First-principles data

formula & symmetry & case & theory & heat of solution of F on N's site [eV] & heat of solution of F on N's site at saturation [eV] & change of volume by one atom of F on N's site [Å³] \\
\hline
orthorhombic hafnium gallium nitride (Hf$_4$GaN$_2$) & Cmcm & isolated F solute atom & DFT-r2SCAN & -2.24 & 2.76 & 5.4 \\